Computed values

Task: estimate the PBEsol+SOC result for VCrRu2 (P4/mmm, tetragonal) (remark: another spin order may be lower).
Answer: total spin moment 2.50 μB/formula unit

Q: What does DFT (PBEsol) give for Fe2CoNi (Cmcm, orthorhombic) (remark: another spin order may be lower)?
A: The total spin moment is 7.82 μB/formula unit.

Task: estimate the r2SCAN+rVV10 result for TlCuOF (I212121, orthorhombic).
Answer: total spin moment 1.0 μB/formula unit

Q: What does hybrid DFT (HSE06) give for Ca4WO7 (P21, monoclinic)?
A: The total spin moment is 0.00 μB/formula unit.

Q: What does DFT (r2SCAN) give for Na7Fe2S6 (C2/m, monoclinic)?
A: The total spin moment is 0.00 μB/formula unit.

Q: What does r2SCAN+U give for SrMn2F6 (Pbcn, orthorhombic)?
A: The total spin moment is 0.00 μB/formula unit.

Q: What does DFT (r2SCAN) give for tetragonal PbTiO3 (P4mm)?
A: The total spin moment is 0.00 μB/formula unit.

Task: estimate the r2SCAN+U result for SrFeSi2O6 (Cmcm, orthorhombic).
Answer: total spin moment 0.00 μB/formula unit

Task: estimate the DFT (r2SCAN) result for Cr5B3 (I4/mcm, tetragonal).
Answer: total spin moment 0.00 μB/formula unit

Q: What does r2SCAN+rVV10 give for TaRuSb (F-43m)?
A: The total spin moment is 0.00 μB/formula unit.

Q: What does r2SCAN+rVV10 give for Cs2CaPaS4 (P2/m)?
A: The total spin moment is 0.00 μB/formula unit.

Task: estimate the vdW-DF-cx result for ScSbTe3 (R3m, rhombohedral).
Answer: total spin moment 0.00 μB/formula unit

Task: estimate the DFT (r2SCAN) result for LaIrB (P21/c, monoclinic).
Answer: total spin moment 0.00 μB/formula unit

Q: What does DFT (r2SCAN) give for K2Mo3ReO12 (R-3m, rhombohedral)?
A: The total spin moment is 0.00 μB/formula unit.

Q: What does DFT (r2SCAN) give for VNiAl (P4mm, tetragonal) (remark: the magnetic order is undecided)?
A: The total spin moment is 0.7 μB/formula unit.

Task: estimate the DFT (r2SCAN) result for Mg2HgZnS4 (Pmn21, orthorhombic).
Answer: total spin moment 0.00 μB/formula unit